Computed values

r2SCAN+rVV10 gives non-crystalline Hf-Nb-Ti-Al-O (cation ratio Hf:Nb:Ti:Al = 52:22:15:11) (remark: a learned potential made the glass) a mass density (ρ) of 6.960 g cm⁻³, an E of 120.788 GPa, a mean cation coordination number of 5.933, a bond length (mean) of 2.032 Å and an E_form of -3.401 eV/atom.
r²SCAN predicts that Pd8MoV (P4/m) has a calculated density of 11.34 g cm⁻³, an average distance from each atom to its closest neighbor of 2.705 Å, an a of 6.200 Å, a lattice parameter c of 3.804 Å and a mean Pd-site bond distance (CN = 12) of 2.748 Å.